First-principles data

r2SCAN gives GeOsZr (P-62m, hexagonal) a density of states at the Fermi level with spin-orbit coupling of 0.46 per eV per atom.
HSE06 predicts that MgMnAl (Pmmm) has a net spin moment of 1.15 μB per atom.
rev-vdW-DF2 gives Hf2S4Se2Sn (P3m1, trigonal) (under 1 GPa pressure) a harmonic mean of the directional hole effective masses of 0.310 m_0.
r2SCAN gives delafossite CoO2Pd (R-3m, rhombohedral) (+0.75% strain applied along the [1-100] axis) an average volume per atom of 10.3 Å³ per atom.
r2SCAN predicts that BaMnGa2Ge (P4/mmm) has a NN Mn–Ge separation of 2.38 angstrom, a NN Mn–Ga separation of 2.41 angstrom and a NN Ba–Ga separation of 3.39 angstrom.
r²SCAN+rVV10 gives the (11-20) surface of HgCdTe2 (R3m) (ending in HgCdTe2 over HgCdTe2) an outward shift δz of outer Cd atoms with respect to mid-slab of -0.62 angstrom, an outward shift δz of outer Te atoms with respect to mid-slab of 0.24 angstrom and an outward shift δz of outer Hg atoms with respect to mid-slab of -0.63 angstrom.
r2SCAN gives Li2Na2NpO4 (C2/m, monoclinic) an electron DOS effective mass of 6.8 m_0, a N_C (300 K) of 4.4e+20 per cm³, an energy separation to the next conduction band of the same spin of 0.20 eV, a valence-band hole effective mass of 48 m_0, a hole DOS mass m_dh of 26 m_0 and a N_V (300 K) of 3.3e+21 per cm³.
r2SCAN gives the 119Sn Mössbauer spectrum of Ag2F8SnSr (P2/m, monoclinic) a Sn isomer shift δ (vs. CaSnO3 or SnO2) of -0.21 mm/s, a ΔE_Q(Sn) of -0.99 mm/s, an electric field gradient V_zz at Sn of 11.9 ×10²¹ V/m² and a tin electric field gradient (EFG) asymmetry parameter of 0.17.
r²SCAN+U gives BiInMnO6 (P-31c, trigonal) (absolute temperature 600 K) a heat-carrier mean free path (median) of 31 nm, a median heat-carrier speed of 2.8 km/s and a τ_median of heat-conducting phonons of 9.8 ps.
r²SCAN+rVV10 predicts that LaSe2I2 (P-1) has a hole DOS mass m_dh of 3.8 m_0, a N_V (300 K) of 1.9e+20 per cm³ and an energy offset between the first and second valence bands of 0.15 eV.
r²SCAN+U gives CoP4O11 (P21/c) an electron DOS effective mass of 19 m_0, a N_C (300 K) of 2.1e+21 per cm³, an energy separation to the next conduction band of the same spin of 0.02 eV, a hole DOS mass m_dh of 19 m_0, a N_V (300 K) of 2.1e+21 per cm³ and a valence-band separation E_v1 − E_v2 within the VBM spin channel of 0.00 eV.
r2SCAN gives Fe interstitial migration in gallium mononitride (GaN) (charge state +2, unpaired electrons: 4) an E_mig within the (0 0 1) plane of 0.98 eV and an upper-bound estimate of the three-dimensional migration energy barrier of 1.42 eV.
r2SCAN predicts that a self-trapped hole polaron in ordered Ba0.75Sr0.25O (Cmmm, orthorhombic) has a polaron binding energy of 0.04 eV, an E_t − E_v of 1.45 eV and a distortion energy E_dist of 1.41 eV.
r²SCAN+U predicts that Ba4NiO6 (R-3c, rhombohedral) has an electronic part of the relative permittivity (ε_el) of 5.10, an ε_ion of 14.6, an index of refraction (n) of 2.26, a n_max − n_min of 0.027, a sub-gap reflectivity R of 0.149 and an electronic polarizability of 25.6 Å³ per formula unit.
r²SCAN+U gives Mn9O28Pm7 (Cm, monoclinic) a density of 6.42 g/cc and an energy relative to the most stable decomposition products of 20 meV atom⁻¹.
r²SCAN with HSE06 band edges predicts that a Nd vacancy (V_Nd) in β-Mo2NdO8Rb (remark: further charges may be stable) has a ZPL of the conduction-band-to-defect transition (initial charge state -2) of 2.59 eV and an average phonon energy for electron capture in charge state -2 of 65 meV.
r²SCAN+rVV10 and r²SCAN gives AgScTe2 (R3m) (remark: signs depend on the cell's orientation) a piezoelectric polarisation per unit strain, e15 of 0.13 C m⁻², a piezoelectric polarisation per unit strain, e22 of -0.21 C m⁻², a piezoelectric polarisation per unit strain, e31 of 0.17 C m⁻² and a piezoelectric polarisation per unit strain, e33 of -0.15 C m⁻².
r²SCAN+SOC predicts that electrons in PtS2 (R-3m) (remark: The undoped crystal's own electrons and holes change the coefficient by 10 μV/K or more up to 10¹⁸ per cm³ at 900 K, and the second set's often at heavier doping and lower temperature too. Those values hang on the gap, and on giving electrons and holes the same relaxation time. r2SCAN usually makes a gap too narrow. HSE06 gives these bands a gap of 1.55 eV) has a S at carrier concentration 1e+18 cm⁻³ and T = 300 K of -626 uV/K, a S at carrier concentration 1e+19 cm⁻³ and T = 300 K of -428 uV/K, a S at carrier concentration 1e+20 cm⁻³ and T = 300 K of -236 uV/K and a S at carrier concentration 1e+21 cm⁻³ and T = 300 K of -85 uV/K.
HSE06 predicts that Ag5Sr (F-43m, cubic) (under 2 GPa pressure) has a lowest optical phonon frequency at Γ (imaginary shown as negative) of 54.88 cm^-1.
PBEsol gives CGa2Sc6 (Fm-3m, cubic) a K_0 of 81 GPa.
r²SCAN+rVV10 gives hexagonal Ti(0001) grown on GaSe(0001) (P-6m2) a minimum atom–atom distance between film and substrate of 2.37 angstrom and an interface dipole potential of -0.53 eV.
r2SCAN predicts that MnCoNiSb (F-43m) has a formation energy of -0.11 eV atom⁻¹.
r2SCAN gives Pt3Te4 on ZnO(10-10) a specific interfacial energy of 0.88 J/m².
r²SCAN+U gives BFeNa3O7Si (P2_1/m, monoclinic) a theoretical electronic band gap of 0.53 eV.
r2SCAN gives InS2Y (R-3m, rhombohedral) a lowest optical phonon frequency at Γ (imaginary shown as negative) of 41.96 cm^-1.
r²SCAN+rVV10 gives Bi2GaSr (P4/nmm, tetragonal) an electric field gradient V_zz at Sr of -0.73 ×10²¹ V/m², a strontium electric field gradient (EFG) asymmetry parameter of 0.00, an unsigned quadrupole coupling constant (QCC) of Sr of 5.42 MHz, a highest Sr NQR frequency of 0.903 MHz, an electric field gradient V_zz at Ga of -3.10 ×10²¹ V/m² and a gallium electric field gradient (EFG) asymmetry parameter of 0.00.
r2SCAN gives AsC2Hf4Sb (P-6m2, hexagonal) a Hf 5d partial density of states at the Fermi level per eV per Hf atom of 0.63, a C 2p partial density of states at the Fermi level per eV per C atom of 0.16, a Sb 5s partial density of states at the Fermi level per eV per Sb atom of 0.050, a Sb 5p partial density of states at the Fermi level per eV per Sb atom of 1.00, an As 4s partial density of states at the Fermi level per eV per As atom of 0.014 and an As 4p partial density of states at the Fermi level per eV per As atom of 0.35.
HSE06 gives Cr2FO3 (Imma, orthorhombic) a magnitude of the largest Cr magnetic moment within atomic spheres of 2.35 μ_B and a magnitude of the largest O magnetic moment within atomic spheres of 0.17 μ_B.
PET-MAD-S 1.6 (machine-learned potential) predicts that ordered Hf5Zn2Al0.5Ga0.5 (Cmmm, orthorhombic) has a Hill shear modulus of 45.43 GPa, a Young's modulus (Voigt–Reuss–Hill average) of 119.5 GPa, an ω_max(Γ) of the simulation cell of 260.1 cm^-1, an energy of mixing ΔE_mix (reference states: Hf5Zn2Al and Hf5Zn2Ga, both in space group I4/mmm) of 0.222 meV atom⁻¹, a ν (Hill average) of 0.315 and a speed of sound (longitudinal, polycrystalline) of 3.771 km/s.
r2SCAN gives the 151Eu Mössbauer spectrum of EuMn2P2 (P-3m1) a Eu isomer shift δ (vs. EuF3) of -8.5 mm/s, a Mössbauer quadrupole coupling of europium of -2.39 mm/s, an electric field gradient V_zz at Eu of -1.90 ×10²¹ V/m² and a europium electric field gradient (EFG) asymmetry parameter of 0.00.
r2SCAN gives Cr3V2 (I4/mmm, tetragonal) (+1% biaxial strain parallel to (110)) a perpendicular strain ε_⊥ along the (110) normal of -1.064 %.
r2SCAN predicts that PtZr (Pnma, orthorhombic) has an interband part of Im ε(ω) at a photon energy of 3 eV of 12 and an interband part of Im ε(ω) at a photon energy of 5 eV of 11.